Calculations on Bi2YO4Cl (P4/mmm, no. 123) with r2SCAN+rVV10 yield a ρ of 7.66 g/cc, an energy relative to competing phases of -85 meV per atom and a cohesive energy Ec of 5.07 eV/atom.
Calculations on CaRbAs (P4/nmm, no. 129) with r2SCAN+rVV10 yield a ρ of 3.23 g/cc, an energy relative to competing phases of -90 meV per atom and a cohesive energy Ec of 3.08 eV/atom.
With r2SCAN+rVV10, we obtain for ScSiTe (P-6m2, no. 187) a ρ of 4.71 g/cc, an energy relative to competing phases of 258 meV per atom, a cohesive energy Ec of 4.59 eV/atom and a N(EF) of 0.32 per eV per atom.
With r2SCAN+D4, we obtain for ZrCl2 (P3m1, no. 156) a ρ of 4.14 g/cc, an energy relative to competing phases of 117 meV per atom and a N(EF) of 0.27 per eV per atom.